Computed values

crystal, space group, functional, remark, result
Mn5AgAs2, I4/mmm, r2SCAN+rVV10, the magnetic order is undecided, magnetic moment per formula unit 2.97 μB
RuMnCoSi, F-43m, DFT (r2SCAN), -, magnetic moment 4.02 μB per formula unit
Ba2Nb2O7, Cmc21, r2SCAN+rVV10, -, net moment 0.00 μB/formula unit
shandite-type Rh3Tl2S2, -, DFT (r2SCAN), -, magnetic moment 0.00 μB per formula unit
Ni3O, P6322, DFT (LDA), -, magnetic moment per formula unit 0.00 μB
CaGaSn, P63/mmc, DFT (r2SCAN), -, net moment 0.00 μB per formula unit
Nb2V2Au3, P3m1, WC, not the ground state, magnetic moment per formula unit 1.34 μB
YLu3Co4C4, I-42m, DFT (PBEsol), another spin order may be lower, total spin moment 1.36 μB/formula unit
ZrSn2, P6222, DFT (r2SCAN), -, net moment 0.00 μB/formula unit
Th3P4-type La3Se4, -, HSEsol, -, magnetic moment 0.00 μB per formula unit
LiBiCr2O8, R3, r2SCAN+rVV10, -, total magnetic moment per formula unit 0.00 μB
CaCoNi3B, P6/mmm, DFT (r2SCAN), -, total spin moment 0.08 μB/formula unit
Cs3BaF5, I4/mcm, DFT (r2SCAN), -, net magnetic moment per formula unit 0.00 μB
CeVI6, P-31m, r2SCAN+U+rVV10, -, net moment 3.00 μB/formula unit
PdBiSb, P213, DFT (r2SCAN), -, total magnetic moment per formula unit 0.00 μB
RbMgAlP2, P2/m, hybrid DFT (HSE06), -, total magnetic moment 0.00 μB/formula unit
K2La2Mn3O10, I4/mmm, DFT (r2SCAN), another spin order may be lower, magnetic moment 8.99 μB/formula unit
FeNi2HgN, P4/mmm, vdW-DF-C09, another spin order may be lower, total magnetic moment 2.27 μB/formula unit
Fe6Co6Ni4H5, R3m, DFT (r2SCAN), -, total magnetic moment per formula unit 29.04 μB
Li2TiO3, C2/m, DFT (r2SCAN), -, total spin moment 0.00 μB/formula unit
SrGa2S4, Cccm, DFT (r2SCAN), -, magnetic moment 0.00 μB per formula unit
K2MnI5Cl, I4mm, DFT (LDA), another spin order may be lower, total spin moment per formula unit 3.09 μB
Ca3Pt4Ge4, Immm, DFT (r2SCAN), -, net moment 0.00 μB per formula unit
BaZn2F6, P-31m, DFT (r2SCAN), -, net magnetic moment 0.00 μB/formula unit
Na2Au4Zn3, Cmcm, DFT (r2SCAN), -, magnetic moment per formula unit 0.00 μB
EuZn2Si2, Fmmm, PBEsol+D3(BJ)+U, another spin order may be lower, net moment 7.00 μB/formula unit
CsK2In2AlSe6, I4cm, r2SCAN+rVV10, -, net moment per formula unit 0.00 μB
wurtzite-derived orthorhombic ZnSnN2, Pna21, HSE06+D3, -, magnetic moment 0.00 μB per formula unit
Na4AuTeO6, C2/m, DFT (r2SCAN), -, net magnetic moment 0.00 μB per formula unit
BeF2, I-4m2, DFT (PBE), -, magnetic moment 0.00 μB per formula unit
L11 CoPt, R-3m, DFT (LDA), -, net magnetic moment 2.07 μB per formula unit
B2 HfCo, -, r2SCANh, -, magnetic moment 0.97 μB per formula unit